We ran HSE06 hybrid DFT on Ba3Mg6Bi5Sb (space group P-3m1) and found that its computed least direct gap is 1.18 eV.

When spinel MgRh₂O₄ is calculated with HSE06 hybrid DFT, the computed least direct gap is 3.10 eV and the computed band gap with spin-orbit coupling is 3.10 eV.

When Mg3HgTe4 (space group P-43m) is calculated with HSE06 hybrid DFT, the computed least direct gap is 1.99 eV.

When tetragonal Bi₂SF₄ (space group P4₂/mnm) is calculated with HSE06 hybrid DFT, the computed least direct gap is 2.50 eV, the computed band gap with spin-orbit coupling is 1.44 eV and the computed least direct gap with spin-orbit coupling is 1.51 eV.

We ran HSE06 hybrid DFT on RbUMoO6 (space group Imma) and found that its computed least direct gap is 0.43 eV.

When tetragonal Sr₂BeSi₂O₇ (space group P4̄2₁m) is calculated with HSE06 hybrid DFT, the computed least direct gap is 7.00 eV and the computed band gap with spin-orbit coupling is 6.80 eV.

We ran r2SCAN meta-GGA on BaCu3SbO5 (space group Immm) and found that its computed least direct gap is 1.64 eV.

When rhombohedral Ac₄Ni₃Pt₂Hf₅Ge₄As₂F₁₀ (space group R3m) is calculated with HSE06 hybrid DFT, the computed least direct gap is 1.16 eV, the density is 9.69 g/cm³ and the energy above competing phases is 23 meV/atom.

When C16H20Gd2O20S2 (space group P-1) is calculated with HSE06 hybrid DFT, the computed least direct gap is 4.76 eV.

We ran HSE06 hybrid DFT on triclinic C₁₂H₁₂BIN₈Pb (space group P1̄) and found that its computed least direct gap is 4.57 eV, its computed band gap with spin-orbit coupling is 3.97 eV and its computed least direct gap with spin-orbit coupling is 4.00 eV.

We ran r2SCAN meta-GGA on LiVIrGa (space group F-43m) and found that its computed least direct gap is 0.89 eV and its computed band gap with spin-orbit coupling is 0.30 eV.

We ran HSE06 hybrid DFT on triclinic K₂CuSbCl₆ (space group P1) and found that its computed least direct gap is 3.21 eV, its computed band gap with spin-orbit coupling is 2.94 eV and its computed least direct gap with spin-orbit coupling is 3.11 eV.